DFT results

1. Cd5Se4S [P3m1]: r2SCAN and r2SCAN+rVV10 highest polar longitudinal frequency 290 cm-1
2. C9H10ClNO3 [Cc]: r2SCAN+rVV10 (remark: elastically unstable) density 1.62 g/cm³
3. Mo3Nb2Ta [Amm2]: WC density of states within about 0.2 eV of the Fermi level 0.651 states/eV per atom
4. GaMg2N4P [Pmn2_1], (230) face, MgGa (out of Mg4Ga2P2N4) termination above N, N, Mg3GaP2N4 (out of Mg4Ga2P2N4) and N, from the bulk band edges: hybrid DFT (HSE06) surface electron affinity 0.96 eV
5. ordered Sr0.25Ca0.75O [Pm-3m]: DFT (PBEsol) formation energy -2.94 eV/atom
6. ordered Hf0.5Zr0.5O2 [Pc], substitutional Ta impurity at the Hf site next to a substitutional Y impurity at the Zr site, ordered arrangement of the alloy atoms: DFT (r2SCAN) (remark: some electrons of Ta_Hf–Y_Zr(-3) may be the host's own) transition level above valence band (-1/-3) 4.41 eV
7. K3Nb3O13Si2 [P-62c]: DFT (r2SCAN) formation energy -2.87 eV/atom
8. TaW3B4 [Pmm2]: DFT (r2SCAN) (remark: metallic, and in good metals electrons carry most of the heat) electronic thermal conductivity by Wiedemann Franz at 300 K 54 W/(m K), bulk over shear modulus 1.63, longitudinal sound speed 6.40 km/s, transverse sound speed 3.72 km/s, mean sound speed 4.12 km/s, Debye temperature 560 K, minimum lattice thermal conductivity 1.6 W/(m K)
9. La8Bi2SbAs3Te2 [P-1]: DFT (r2SCAN) volume 33.3 Å³/atom
10. indium phosphide (001) covered by dimolybdenum carbide: r2SCAN with HSE06 band edges (remark: this method failed a lab check: a barrier's change between two contacts on one III–V crystal; this method failed a lab check: a barrier's change between two nitrides or other such compounds on Si or Ge) electron barrier 0.164 eV, hole barrier 1.17 eV
11. Ba3Ce2P6Pa [C2/m]: r2SCAN+rVV10 resistivity times mean free path along worst axis 484 ×10⁻¹⁶ Ω m², spin polarisation of current 100 %
12. Mn6PdRh5 [Cmmm]: DFT (r2SCAN) largest spin moment within a sphere 3.99 μB, best other order less best altermagnet -54 meV per magnetic atom
13. Ge2Se3 [R-3m], temp. 600 K: r2SCAN+rVV10 cubic forces at classical thermal displacements percent of harmonic 29, four phonon percent of heat carrying phonons scattering 11, tunnelling percent of conductivity 12
14. Ba6IrPt2 [R-3]: DFT (r2SCAN) plasma frequency 1.93 eV, rms Fermi velocity 3.06 ×10⁵ m/s, resistivity times mean free path 42.5 ×10⁻¹⁶ Ω m², lowest plasma frequency 1.80 eV, highest plasma frequency 2.18 eV, resistivity times mean free path along best axis 32.5 ×10⁻¹⁶ Ω m²
15. ordered MgSe0.5S0.5 [P-4m2], superlattice with 2/2 periodicity: PET-OMat-S (machine-learned potential) volume 25.0 Å³/atom
16. Li2MgSi [P-43m], at 300 K: DFT (r2SCAN) cubic forces at classical thermal displacements percent of harmonic 21, four phonon percent of heat carrying phonons scattering 11, tunnelling percent of conductivity 22
17. Br2GeNdSm [P3m1]: r2SCAN+rVV10 volume 30.8 Å³/atom
18. Hf4MgS8 [C2/m]: DFT (r2SCAN) field gradient Vzz (Mg) -0.67 ×10²¹ V/m², field gradient's asymmetry (Mg) 0.02, quadrupole coupling size (Mg) 3.23 MHz, highest NQR line (Mg) 0.969 MHz
19. Ag2LaSe4Y [P2/m], in the unit cell of Na2LaYSe4: DFT (PBEsol) (remark: without LO-TO splitting) highest zone-center phonon 173 cm-1
20. amorphous Si0.63La0.27Sc0.1O1.32N0.33: a learned potential density 3.872 g/cm³, number density 72.310 atoms/nm³, mean coordination of the cations 5.029
21. B2Co3Lu [P6/mmm]: DFT (r2SCAN) (remark: metallic, and in good metals electrons carry most of the heat) electronic thermal conductivity by Wiedemann Franz at 300 K 45 W/(m K), bulk over shear modulus 1.53, longitudinal sound speed 6.47 km/s, transverse sound speed 3.82 km/s, mean sound speed 4.23 km/s, Debye temperature 576 K, minimum lattice thermal conductivity 1.6 W/(m K) [experimental value: Debye temperature 476 K (calorimetric, specific heat)]
22. BaCr2O4 [Pmmn]: r2SCAN+U elastic constant (C11) 224 GPa, elastic constant (C12) 60.1 GPa, elastic constant (C13) 80.2 GPa, elastic constant (C22) 276 GPa, elastic constant (C23) 67.5 GPa, elastic constant (C33) 245 GPa
23. Ni3Rh3V2 [Pmmm]: DFT (r2SCAN) formation energy -0.30 eV/atom
24. CoMn2O9Sr3 [C2/m]: r2SCAN+U resistivity times mean free path along worst axis 44.1 ×10⁻¹⁶ Ω m², spin polarisation of current -100 %
25. Ca2Ge4Zr3 [P4_12_12]: DFT (r2SCAN) density 5.53 g/cm³, cohesive energy 4.89 eV/atom, states at Fermi level 0.521 per eV per atom
26. LiAc(CO3)2 [C2/c]: DFT (r2SCAN) energy above hull 0.0 meV/atom, cohesive energy 6.11 eV/atom, density 4.89 g/cm³, formation energy with spin-orbit coupling -2.366 eV/atom
27. TiMoB3 [Cmcm]: DFT (r2SCAN) formation energy -0.86 eV/atom
28. AsS2 [C2/m], (001) face: r2SCAN+rVV10 surface energy 0.19 J/m2
29. ordered Cs0.5K0.5C [Pnma]: r2SCAN shifted to the HSE06 gap refractive index at long wavelengths 1.70, electronic permittivity 2.89, refractive index at 589 nm 1.73, birefringence at long wavelengths 0.160, birefringence at 589 nm 0.181, Abbe number 28
30. Ir2ZrAl [P4/mmm]: DFT (r2SCAN) interband ε2 (3 eV) 17, interband ε2 (5 eV) 13
31. Pd4Cu2B [C2/m]: DFT (r2SCAN) colour CIELAB (L*) 81, colour CIELAB (a*) 1, colour CIELAB (b*) 8, colour CIELAB (C*) 8
32. SrZnGa2 [Cmcm], (110) surface, 8.5 Å film: r2SCAN+D3(BJ) surface energy 0.93 J/m2